DFT results

hybrid DFT (HSE06) run on SrTiV2O8 [P-3m1], +2.4% biaxial strain parallel to (11-20) finished: perpendicular strain ε_⊥ along the (11-20) normal = -1.710 %